Computed values

SevenNet-l3i5 (machine-learned potential) run on cubic perovskite CsSnF3 finished: cell volume V = 109.7 Å³, number of atoms in the cell = 5
r2SCAN+rVV10 run on C4H10N2O4 (P212121, No. 19) finished: cell volume V = 614.8 Å³, number of formula units Z = 4
HISS+SOC run on Nb-Cu-Ni compound Nb8CuNi3 (C2/m, No. 12) finished: cell volume V = 367.8 Å³, number of atoms in the cell = 24, volume per atom = 15.32 Å³
GGA-PBEsol run on Lu2Si2O7 (C2/m, No. 12) finished: cell volume V (Z = 2) = 276.4 Å³
MACE-MPA-0+D3(BJ) (machine-learned potential) run on zircon-type GdVO4 finished: cell volume V (24 atoms) = 337.1 Å³
PET-OMat-S (machine-learned potential) run on LiBPbO4 (I-4) finished: cell volume V = 170.4 Å³, number of formula units Z = 2
r2SCAN meta-GGA run on WRh2Al (P4/mmm) finished: cell volume V (Z = 1) = 55.55 Å³, volume per atom = 13.89 Å³
PET-OMAD-S (machine-learned potential) run on KPt2Se3 (potassium platinum selenide) (R-3m, No. 166) finished: cell volume V (hexagonal axes) = 913.2 Å³, number of formula units Z = 6